crystal	space group	case	theory	remark	result
Mg2TaN3	No. 36	at 600 K	r²SCAN	-	median free path (heat carriers) 77 nm; median speed (heat carriers) 3.3 km/s; median lifetime (heat carriers) 23 ps
BaTl2S2	R-3m	Zn substituting for Tl, 1 in 14	MACE-MPA-0 (machine-learned potential)	doubtful: it includes the strain energy of another functional's geometry	substitution energy 0.84 eV
RuTlOCl4	-	S substituting for Cl in a sheet, 1 in 16	HSE06	doubtful	work function 6.91 eV
C26H18Br2Cl2CuN4O6S2	No. 2	-	r2SCAN+rVV10 shifted to the HSE06 gap	-	refractive index at long wavelengths 1.84; electronic permittivity 3.38; refractive index at 589 nm 1.90; birefringence at long wavelengths 0.438; birefringence at 589 nm 0.498; Abbe number 18
Hf3GeN	No. 63	-	r²SCAN	-	energy of formation -1.22 eV per atom
SrAgAl4	Cmcm	-	r²SCAN	-	states at the Fermi level 0.23 per eV per atom
LuGa3C3	No. 9	-	r²SCAN	-	mean electron mass 0.59 electron masses
Ag7Ga3	C2/m	-	r²SCAN	-	permittivity at 633 nm (ε1) -22; permittivity at 633 nm (ε2) 13